| crystal | symmetry | theory | result |
|---|---|---|---|
| Li2CdSiS4 | I-42m | PBEsol | volume of the unit cell (16 atoms) 322.2 Å³ |
| Ge2AsTe6 | C2/c | r2SCAN | volume of the unit cell 1060 Å³; number of atoms in the cell 36; volume per atom 29.44 Å³ |
| BaCa3H4N4 | I4mm | r2SCAN | volume of the unit cell 317.3 Å³; number of formula units Z 2 |
| Fe$_{7}$O$_{12}$ | R3 | r2SCAN | volume of the unit cell (hexagonal axes) 579.1 Å³; number of formula units Z 3 |